Compound; Space group; System; Theory; Remark; Result
tetragonal Rb2KNbOF5; I4mm, tetragonal; -; r2SCAN meta-GGA; -; calculated smallest valence-to-conduction band separation at the same k-point 1.73 eV
monoclinic Sr3CoO6; C2/m, monoclinic; fixed Ba3CoO6 cell; r2SCAN meta-GGA; -; magnetization M 0.30 μ_B/atom
cubic KBiO3; Pn-3, cubic; -; r2SCAN meta-GGA; -; "rigidity modulus 31.9 GPa; E 82.2 GPa; Poisson ratio (ν) 0.29; calculated density 5.83 g/cm^3; K 64.7 GPa; universal elastic anisotropy index 0.56"
monoclinic BaCa5Te6; C2/m, monoclinic; 300 K; r²SCAN+rVV10; -; "lattice contribution to the thermal conductivity along a within one grain of size 100 nm 2.7 W m⁻¹ K⁻¹; lattice thermal conductivity along the b axis within a single 100 nm grain 2.2 W m⁻¹ K⁻¹; lattice thermal conductivity κ_L of an individual 100 nm crystallite along the c axis 2.8 W m⁻¹ K⁻¹"
monoclinic PuSb3; C2/m, monoclinic; -; r2SCAN meta-GGA; with spin-orbit coupling; E_compound − E_competing phases 116 meV per atom
Zn0.375Ge0.625Se; Pnma, orthorhombic; random solid solution; HSE06 hybrid DFT; "The cell didn't keep the structure that is given, since its atoms moved up to 1.7 Å from their sites and it was strained by 10%, so its values are those of a distorted form; The semilocal gap was 0.05 eV narrower at other k-points than at the end members' valleys, so the gap is too wide by about that"; calculated bandgap energy 1.56 eV
Sc2ZrAu4Zn2; Amm2; -; r2SCAN meta-GGA; -; Fermi-level DOS including spin-orbit effects 0.58 per eV per atom
rhombohedral CuAsO3; R-3, rhombohedral; hole carriers; r²SCAN + spin-orbit coupling; "The undoped crystal's own electrons and holes change the coefficient by 10 μV/K or more up to 10²¹ per cm³ at 300 K, up to 10²¹ at 600 K and up to 10²¹ at 900 K, and the second set's often at heavier doping and lower temperature too. Those values, of which some even have their sign reversed, hang on the overlap, and on giving electrons and holes the same relaxation time. r2SCAN can close a real gap. HSE06 gives these bands a gap of 0.80 eV; The holes are so heavy that they may hop rather than move in bands, which the calculation assumes"; "thermopower S with 1e+18 carriers/cm³ at room temperature -46 μV/K; thermopower S with 1e+19 carriers/cm³ at room temperature -45 μV/K; thermopower S with 1e+20 carriers/cm³ at room temperature -40 μV/K; thermopower S with 1e+21 carriers/cm³ at room temperature 25 μV/K"
Bi4SnTe7; P-3m1; -; perturbation theory (r²SCAN); -; ε_∞ (AMSET input) 27.2
AgCrF4; P21/c; -; r²SCAN+U shifted to the HSE06 gap; -; "long-wavelength limit of the optical refractive index n_∞ 1.66; electronic part of the relative permittivity (ε_el) 2.76; refractive index n (λ = 589 nm) 1.68; long-wavelength birefringence 0.065; birefringence value (Δn) at λ = 589 nm 0.072; Abbe number 39"
a-Ge0.36Si0.17As0.16Te0.31; -; -; r²SCAN+rVV10; a learned potential made the glass; "specific heat capacity in the harmonic approximation at 100 K 0.199 kJ/(kg K); specific heat capacity in the harmonic approximation at 150 K 0.240 kJ/(kg K); specific heat capacity in the harmonic approximation at 200 K 0.262 kJ/(kg K); specific heat capacity in the harmonic approximation at 250 K 0.275 kJ/(kg K); specific heat capacity in the harmonic approximation at room temperature 0.282 kJ/(kg K); specific heat capacity in the harmonic approximation at 400 K 0.291 kJ/(kg K)"
chalcopyrite BeGeP2; -; -; r2SCAN meta-GGA; -; "energy above the convex hull 0.0 meV per atom; cohesive energy per atom 3.95 eV/atom; calculated density 3.41 g/cm^3"
monoclinic Ca3Ce2ZrN6; C2/m, monoclinic; -; r2SCAN meta-GGA; -; "u_rms(Ca) along a at 298 K 0.077 angstrom; √⟨u_b²⟩ of Ca at 298 K 0.077 angstrom; Ca c-axis RMS displacement at 298 K 0.071 angstrom; u_rms(Ce) along a at 298 K 0.056 angstrom; √⟨u_b²⟩ of Ce at 298 K 0.057 angstrom; Ce c-axis RMS displacement at 298 K 0.065 angstrom"
trigonal Mn2CrTe6; P-31m, trigonal; -; r²SCAN+rVV10; -; "magnitude of the spin contribution to the manganese magnetic moment in the presence of SOC 3.60 Bohr magnetons; magnitude of the spin contribution to the chromium magnetic moment in the presence of SOC 3.12 Bohr magnetons; magnitude of the spin contribution to the tellurium magnetic moment in the presence of SOC 0.16 Bohr magnetons"
ZnSe(110) (F-43m)/AlP(110) (F-43m) heterojunction; -; -; r²SCAN+rVV10 with dielectric-dependent hybrid r²SCAN band edges; this method missed its lab check; conduction band offset of ZnSe with respect to AlP 0.10 eV
monoclinic PtAuO2; P2/m, monoclinic; -2% uniaxial deformation along [001]; r2SCAN meta-GGA; -; volume 14.1 Å³ per atom